First-principles data

At the DFT-r2SCAN level, hexagonal ordered BaMg1.5Cd0.5 in P63/mmc shows an unscreened Drude plasma frequency ħω_p of 2.90 eV, a minimum unscreened ħω_p over polarizations of 2.34 eV, a lowest bulk plasmon energy of 8.57 eV, a Q_LSP (−ε′/ε″) at 633 nm of 0.82, a solar absorptance of an opaque sample of 36 % and a T_lum (film thickness 10 nm) of 34 %.
At the DFT-r2SCAN level, Ba3Rh4Ge4 in I-43m shows an unscreened Drude plasma frequency ħω_p of 2.28 eV, a lowest bulk plasmon energy of 12.12 eV, a solar absorptance of an opaque sample of 48 %, a T_lum (film thickness 10 nm) of 32 % and an avg. Im ε_inter for λ from 800 to 2500 nm of 33.